Calculated properties

Ti3Au4In (P4/mmm) | r2SCAN | bandwidth of hyperbolic dispersion 0.00 eV | absorptive part ε_2 of the interband dielectric function averaged from 800 to 2500 nm 37
CaAu3Si (P4/nmm) | r2SCAN | bandwidth of hyperbolic dispersion 0.00 eV | absorptive part ε_2 of the interband dielectric function averaged from 800 to 2500 nm 23
ZrRh3Al2 (P4/mmm) | r2SCAN | bandwidth of hyperbolic dispersion 0.00 eV | absorptive part ε_2 of the interband dielectric function averaged from 800 to 2500 nm 22
NbV2Mo6 (P-1) | r2SCAN | bandwidth of hyperbolic dispersion 0.00 eV | absorptive part ε_2 of the interband dielectric function averaged from 800 to 2500 nm 42
NiCu3 (R-3m) | r2SCAN | bandwidth of hyperbolic dispersion 0.00 eV | absorptive part ε_2 of the interband dielectric function averaged from 800 to 2500 nm 32
ordered Mg0.25Zn0.75 (P63/mmc) | r2SCAN | bandwidth of hyperbolic dispersion 0.00 eV | absorptive part ε_2 of the interband dielectric function averaged from 800 to 2500 nm 26
Ni4ZnSn (C2/m) | r2SCAN | bandwidth of hyperbolic dispersion 0.00 eV | absorptive part ε_2 of the interband dielectric function averaged from 800 to 2500 nm 30
ScRuZn (Imma) | r2SCAN | bandwidth of hyperbolic dispersion 0.00 eV | absorptive part ε_2 of the interband dielectric function averaged from 800 to 2500 nm 38
PdGa12Al6 (R-3) | r2SCAN | bandwidth of hyperbolic dispersion 0.00 eV | absorptive part ε_2 of the interband dielectric function averaged from 800 to 2500 nm 100
La2RhGa3 (Cm) | r2SCAN | bandwidth of hyperbolic dispersion 0.00 eV | absorptive part ε_2 of the interband dielectric function averaged from 800 to 2500 nm 46
YPd3Cu8 (P3m1) | r2SCAN | bandwidth of hyperbolic dispersion 0.00 eV | absorptive part ε_2 of the interband dielectric function averaged from 800 to 2500 nm 43
Y2Mg2Ru (I4/mmm) | r2SCAN | bandwidth of hyperbolic dispersion 0.00 eV | absorptive part ε_2 of the interband dielectric function averaged from 800 to 2500 nm 27